Simulation summary

crystal; space group; method; RPA underestimation of the cohesive energy [eV/atom]
orthorhombic Ca4AsBr5; Cmmm, no. 65; derived from diffusion Monte Carlo on cohesion (with LDA's fixed nodes) and from the RPA on formation and cohesion (on r²SCAN's orbitals); 0.27
chalcopyrite-type LiPN2; -; derived from diffusion Monte Carlo on cohesion (with LDA's fixed nodes) and from the RPA on formation and cohesion (on r²SCAN's orbitals); 0.17